GaPdTa (#107)
functional: DFT-r2SCAN
intraband plasma frequency: 4.47 eV
rms electron group velocity at EF: 5.66 ×10⁵ m/s
λ × ρ0: 15.0 ×10⁻¹⁶ Ω m²
ħω_p,min: 3.91 eV
maximum Drude plasma frequency: 4.73 eV
best-axis ρλ: 12.6 ×10⁻¹⁶ Ω m²

Br₈KLaPb₂ (#10)
functional: r2SCAN+rVV10
distance to the convex hull: 80 meV per atom
energy of cohesion: 3.49 eV atom⁻¹
ρ: 4.58 g/cc
formation energy with SOC: -1.510 eV atom⁻¹

CIn₄N₆OW₂ (#144)
functional: DFT-r2SCAN
net magnetization: 0.00 μB per atom

B₃Fe₅ (#140), double counting: fixed, kelvin: 600
functional: r2SCAN+DMFT at 600 K with a fixed double counting
smaller of the magnetic-ion shares of the valence and conduction band edge states in DMFT, taken as 0 when no gap exists or a wide band sets it: 0.00 %